Simulation summary

La2MgAu3Al4 (P-4m2); DFT-r2SCAN; mean Bader basin volume V_Bader of La 23.0 Å³; mean Bader basin volume V_Bader of Mg 7.0 Å³; mean Bader basin volume V_Bader of Au 34.9 Å³; mean Bader basin volume V_Bader of Al 13.8 Å³
ordered Mg₀.₅Zn₀.₅O (P6₃mc), at 3 GPa; DFT-r2SCAN; relative volume variation -2.009 %
O₃TiTl₂ (Pnma); DFT-r2SCAN; stiffness coefficient c44 10.1 GPa; stiffness coefficient c55 12.4 GPa; stiffness coefficient c66 17.9 GPa
Eu2RhPdGa4 (Amm2); DFT-r2SCAN; mean Bader basin volume V_Bader of Eu 20.1 Å³; mean Bader basin volume V_Bader of Rh 21.6 Å³; mean Bader basin volume V_Bader of Pd 21.5 Å³; mean Bader basin volume V_Bader of Ga 19.3 Å³
monoclinic HfO2 (P21/c), N on O's site next to Y on Hf's site; DFT-r2SCAN (remark: N_O(+5) may not be converged); binding energy of the complex (energy cost of separating the pair) for N_O[+5] + Y_Hf[-1] → (N_O-Y_Hf)[+4] 1.33 eV
AgBHg₂S₄ (Pmn2₁); DFT-r2SCAN; mean onsite force constant of the silver atoms 41 N/m; mean onsite force constant of the mercury atoms 69 N/m; mean onsite force constant of the boron atoms 205 N/m; mean onsite force constant of the sulfur atoms 155 N/m
GaHg₃Mg₄ (P4/mmm); DFT-r2SCAN; magnetic moment per atom 0.0 μB per atom
PS₂SeZn (C2/m); r2SCAN+rVV10; cell volume per atom 21 Å3/atom
Ir₆MnRu (P4/mmm); PBEsol+DMFT; maximum long-time d-shell magnetic moment in the paramagnetic phase 2.134 μ_B; maximum short-time (τ = 0) d-shell moment 2.809 μ_B
MnFeN (P31m); DFT (LDA); crystallographic density Dx 8.02 g/cm^3; energy above the lowest-energy combination of other phases 60 meV atom⁻¹; electronic DOS g(EF) 1.16 per eV per atom
Bi₃Na₃Sr₂Yb (Amm2); r2SCAN+rVV10; imaginary part of the dielectric constant due to interband transitions at 0.5 eV 2.6; imaginary part of the dielectric constant due to interband transitions at 0.75 eV 2.1; imaginary part of the dielectric constant due to interband transitions at 1 eV 2.3; imaginary part of the dielectric constant due to interband transitions at 1.25 eV 1.7; imaginary part of the dielectric constant due to interband transitions at 1.5 eV 1.9; imaginary part of the dielectric constant due to interband transitions at 2 eV 4.7
CoNi2As4 (C2/m); DFT-r2SCAN; reflectance dip wavelength 450 nm; reflectance at the dip 52 %
iron(II) oxide (FeO) (P4₂/mmc); r2SCAN+SOC (remark: not the ground state); magnetic moment per atom 1.0 μB per atom
La₄PtRhTe₂ (P2/m); r2SCAN+rVV10; worst-axis ρ0λ 25.9 ×10⁻¹⁶ Ω m²
P-6m2 MoP(0001) on I41/amd TiO2(112); r2SCAN+rVV10 (remark: this method failed a lab check: work of separation); work of separation per unit area 1.94 J/m²
Mo2RhCu5 (Amm2); DFT-PBEsol; electronic DOS in a window of about ±0.4 eV centered on the Fermi energy 0.837 states/eV per atom